YWMnSi2 [I-4m2, tetragonal] was studied in r2SCAN meta-GGA, where its total magnetic moment per atom equals 0.52 μB/atom.
Within r2SCAN+U+rVV10, Tl2FeBr2F2 [C2/m] is found to have a total magnetic moment per atom of 0.00 μB/atom.